Calculated properties

SrPtAs (I41md, No. 109)
functional: r²SCAN
a: 4.314 Å
unit-cell edge length c: 14.95 Å

GaAl6BN8 (F-43m, No. 216)
functional: r²SCAN
a: 8.610 Å